Computed values

Within HSE06 hybrid DFT, a random solid solution of FeSi0.733Ti0.267 (Pm-3m) is found to have a calculated E_gap of 1.0 eV.

Mg1 Zn3 (Pmmn) was studied in r2SCAN meta-GGA, where its ρ × λ (worst axis) equals 13.0 ×10⁻¹⁶ Ω m².

Within r2SCAN meta-GGA, Ba4 Ir1 Sr1 (C2/c) is found to have a ρ × λ (worst axis) of 74.9 ×10⁻¹⁶ Ω m² and a transport spin polarisation of 8 %.

Within r2SCAN meta-GGA, K2B4O7 (dipotassium tetraborate) (P-1) is found to have an energy spacing of the two uppermost valence bands of 0.00 eV.

Mo2 Nb5 Ti5 (C2/m) was studied in r2SCAN meta-GGA, where its n(Ti 3d) per atom summed over filled states equals 2.8, its occupied Ti 3d band centre relative to EF equals -1.30 eV, its n(Nb 4d) per atom summed over filled states equals 4.4, its occupied Nb 4d band centre relative to EF equals -1.66 eV, its n(Mo 4d) per atom summed over filled states equals 5.4 and its occupied Mo 4d band centre relative to EF equals -2.03 eV.

Within r2SCAN+rVV10, C4H6N4O2 (Cmcm) (remark: without LO-TO splitting) is found to have a highest-frequency Γ mode without LO–TO splitting of 3325 cm^-1.

S on O's site in Ca4P6O19 (P-1) (site 2i at 0.18 0.97 0.44, in the growth that favours it most) was studied in r2SCAN with HSE06 band edges, where its defect formation energy E^f for a mid-gap Fermi level equals 0.92 eV.

O4 Sr3 V1 (P2/c) was studied in HISS (remark: doubtful), where its harmonic mean of the directional hole effective masses equals 4.048 m_0.